First-principles data

With r2SCAN+rVV10 with HSE06 band edges, we obtain for Sb(0001) on Y₂SiO₅(001) (X2 oxyorthosilicate type) an electron Schottky barrier of 3.72 eV.
With DFT-r2SCAN, we obtain for TaSnSe₂ [C2, monoclinic] an interband imaginary permittivity ε″ at 3 eV of 8.4 and an interband imaginary permittivity ε″ at 5 eV of 9.0.
With r2SCAN+rVV10, we obtain for a SiH/Bi₂Se₃ van der Waals heterostructure (remark: unreliable, as it has next to no gap) a binding energy per unit area of 8.60 meV/Å^2, an interlayer spacing of 2.661 Å and an interface dipole potential step of -0.031 eV.
With DFT-HSE06, we obtain for ScInO3 [Pnma] a computed Eg of 4.45 eV.
With OFR2, we obtain for Ru₂CaBa₃Se₉ [P3̄m1, trigonal] an electronic DOS in a window of about ±0.4 eV centered on the Fermi energy of 0.836 states/eV per atom.
Calculations on a WSSe/PdSe₂ van der Waals heterostructure with HSE06 with r2SCAN's spin-orbit shift yield a computed energy gap of PdSe₂ of 2.25 eV and a computed energy gap of WSSe of 1.90 eV.
With Boltzmann equation in PET-MAD, on a structure that the potential relaxed and DFT didn't, we obtain for RbBaSb [P-62m] (temperature: 300) an isotropic average of the lattice thermal conductivity κl at room temperature from MLP-based BTE calculations of 0.80 W m-1 K-1, a lattice thermal conductivity along the most conductive direction at room temperature from the Boltzmann transport equation with a machine-learned potential of 0.81 W m-1 K-1, a lattice contribution to the thermal conductivity at room temperature, minimized over direction (Boltzmann equation, ML interatomic potential) of 0.80 W m-1 K-1, a ratio of maximum to minimum directional lattice thermal conductivity at room temperature from the Boltzmann transport equation with a machine learning interatomic potential of 1.01, a MLIP-BTE average κ_lat at room temperature with no isotope scattering of 0.81 W m-1 K-1 and an average phonon linewidth as a percentage of frequency at room temperature from a BTE calculation with a machine learning potential (MLP) of 2.60 %.
Calculations on MnSe₂ [R3̄m, rhombohedral] with r2SCAN+rVV10 yield a net magnetic moment of the monolayer of 3 μB per formula unit, a monolayer thickness between outermost atomic centers of 2.80 Å, a relaxation strain of the exfoliated layer of -0.2 %, an interlayer distance in the bulk crystal of 5.93 Å and a shortest interatomic distance between layers of 3.74 Å.
Calculations on AlGa₂In₂Sb₅ [I4̄m2, tetragonal] with DFT-r2SCAN (remark: without LO-TO splitting) yield a highest phonon wavenumber at q = 0 (without LO–TO splitting) of 320 1/cm.
With r2SCAN shifted to the HSE06 gap+SOC, we obtain for NpNaK₂O₅ [Immm, orthorhombic] a n(0) of 1.83, an electronic part of the relative permittivity (εel) of 3.33, an index of refraction n for 589 nm light of 1.89, a long-wavelength Δn of 0.032, a birefringence value (Δn) at λ = 589 nm of 0.010 and a Vd of 16.
With PET-MAD-S 1.6+D3(BJ) (machine-learned potential), we obtain for Na₂K₂PoS [P4/nmm, tetragonal] a GH of 11.22 GPa, a Young's modulus E in the Hill approximation of 28.70 GPa, an elastic constant C11 of 40.74 GPa, an elastic constant C12 of 5.20 GPa, an elastic constant C13 of 17.06 GPa and an elastic constant C33 of 36.19 GPa.
With r2SCAN+rVV10, we obtain for TbRbSe₂ [R3̄m, rhombohedral] (absolute temperature 300 K) a lattice contribution to the thermal conductivity of 3.4 W m-1 K-1, a monoisotopic lattice thermal conductivity of 3.4 W m-1 K-1, a lattice thermal conductivity κL for 100 nm grains of 2.6 W m-1 K-1, a lattice thermal diffusivity αL of 2.6 mm²/s, a volumetric specific heat at constant volume of 1.33 MJ/(m³ K) and a specific-heat-weighted anharmonic phonon linewidth in percent of frequency of 1.2.
Calculations on Ti₂CSb [P6₃/mmc, hexagonal] with DFT-HSE06 yield a lowest optical-branch frequency at the BZ center (negative for an imaginary mode) of 82.89 1/cm.
Calculations on ScYCSe [P6̄m2, hexagonal] with DFT-r2SCAN yield a small-sphere absorption in water over the 400–700 nm range of 12 μm²/μm³ and a small-sphere absorption in water over the 700–1350 nm range of 2.5 μm²/μm³.
With HSE06+SOC, we obtain for n-type conduction in HgAg₂GeO₄ [Fmm2, orthorhombic] a thermopower S with 1e+18 carriers/cm³ at 600 K of -414 uV/K, a thermopower S with 1e+19 carriers/cm³ at 600 K of -224 uV/K and a thermopower S with 1e+20 carriers/cm³ at 600 K of -79 uV/K.
With DFT-r2SCAN, we obtain for CeCo4B4-type Rh₄LuB₄ a PDOS(EF) of lutetium 5d orbitals per eV per atom of Lu of 0.52, a PDOS(EF) of lutetium 4f orbitals per eV per atom of Lu of 0.002, a PDOS(EF) of rhodium 4d orbitals per eV per atom of Rh of 0.53 and a PDOS(EF) of boron 2p orbitals per eV per atom of B of 0.25.
Calculations on Sc₃C₂ [P3̄m1, trigonal] with r2SCAN+rVV10 yield a cohesive energy of the solid of 6.22 eV atom⁻¹.
Calculations on AgLaO₂ [P2/c, monoclinic] with DFT-r2SCAN yield a ΔHf of -2.42 eV atom⁻¹.
Calculations on Ni2NbSn [P63/mmc] with DFT-r2SCAN yield an elastic shear modulus of 65.8 GPa, a modulus of elasticity of 176 GPa, a Poisson ratio of 0.34, a density ρ of 9.20 g/cm³, a bulk modulus B of 185 GPa and an A^U of 0.05. In experiments on Ni2NbSn (AlCu2Mn type, Fm-3m), the density is 9.34 g/cm³ (powder, X-ray density).
With SOGGA, we obtain for ordered SnTe₀.₁₂₅Se₀.₈₇₅ [Cm, monoclinic] an orientationally averaged effective hole mass (harmonic average) of 0.362 mₑ.
Calculations on Ba3Ag4Al2 [C2/m] with DFT-r2SCAN yield a second-order elastic constant C11 of 45.3 GPa, a second-order elastic constant C12 of 23.5 GPa, a second-order elastic constant C13 of 22.2 GPa, a second-order elastic constant C22 of 72.6 GPa, a second-order elastic constant C23 of 21.5 GPa and a second-order elastic constant C33 of 55.2 GPa.
With HSE06+SOC, we obtain for InAs0.9375Sb0.0625/In0.8125Al0.0625Ga0.125As on InAs(001) a conduction band offset ΔEc (positive if lower in InAs₀.₉₃₇₅Sb₀.₀₆₂₅) of 0.0807 eV, a valence band offset ΔEv (positive if lower in In₀.₈₁₂₅Al₀.₀₆₂₅Ga₀.₁₂₅As) of 0.0677 eV, a computed energy gap of InAs₀.₉₃₇₅Sb₀.₀₆₂₅ of 0.212 eV and a computed energy gap of In₀.₈₁₂₅Al₀.₀₆₂₅Ga₀.₁₂₅As of 0.360 eV.
Calculations on Ti₉Fe₂₁O₄₀ [P1, triclinic] with r2SCAN+U yield a maximum on-site magnetic moment of 3.95 μB, a saturation magnetisation μ_0M_s of 1.14 T and a lowest energy among non-FM spin configurations, referenced to FM of -27 meV per magnetic atom.
Calculations on Cu₂SrO₂ [I4₁/amd, tetragonal] with DFT-r2SCAN yield a density ρ of 5.61 g/cm³, a signed distance to the hull of all other phases (positive above) of 28 meV atom⁻¹ and a cohesive energy of the solid of 4.57 eV atom⁻¹. As measured, it has a density of 5.51 g/cm³ (single crystal, direct density measurement).
Calculations on GaN [P4₂/mnm, tetragonal] (at a pressure of 4 GPa) with revTPSS yield a computed direct gap Eg,dir of 1.907 eV. As measured, GaN (wurtzite, P63mc) at ambient pressure has a band gap of 3.4 eV (at Γ).
With DFT-r2SCAN, we obtain for the (001) Sn₃Zn₃CdHg₄PbO₁₆ surface [P2, monoclinic] (remark: may be polar) a surface formation energy of 0.96 J/m².
With HSE06+SOC, we obtain for Al₈ZrC₇ [R3̄m, rhombohedral] a Seebeck coefficient along a at zero doping and T = 300 K of -404 uV/K, a Seebeck coefficient along a at zero doping and T = 600 K of -226 uV/K and a Seebeck coefficient along a at zero doping and T = 900 K of -162 uV/K.
Calculations on Zn₉Au₂Sr [I4₁/amd, tetragonal] with DFT-r2SCAN yield an elastic shear modulus of 40.5 GPa, a modulus of elasticity of 106 GPa, a Poisson ratio of 0.30, a density ρ of 8.86 g/cm³, a bulk modulus B of 89.3 GPa and an A^U of 0.38.
Calculations on PbZnMg [P6₃/mmc, hexagonal] with PET-OMat-S (machine-learned potential) yield an elastic constant C11 of 31.53 GPa, an elastic constant C12 of 64.26 GPa, an elastic constant C13 of 22.92 GPa, an elastic constant C33 of 73.84 GPa and an elastic constant C44 of -1.71 GPa.
Calculations on InBSb₂ [P4̄m2, tetragonal] (under uniaxial strain of -2% in the [100] direction) with DFT-r2SCAN yield a lowest optical-branch frequency at the BZ center (negative for an imaginary mode) of 25.62 1/cm.
Calculations on Pt₃V [Pm3̄m, cubic] (under uniaxial strain of -2% in the [111] direction) with PET-OMat-S (machine-learned potential) yield a lowest optical-branch frequency at the BZ center (negative for an imaginary mode) of 103.9 1/cm.
Calculations on NpScSr₂O₆ [P2₁/c, monoclinic] with DFT-r2SCAN yield a net magnetization of 0.00 μ_B/atom.